* In2NiAu3Sn3 (space group P3m1): DFT-PBEsol formation energy -0.10 eV per atom
* MgMnCu₄Ga₂ (space group P4/mmm): DFT-r2SCAN absorption of a small sphere in water (400 to 700 nm) 15 μm²/μm³, absorption of a small sphere in water (700 to 1350 nm) 6.3 μm²/μm³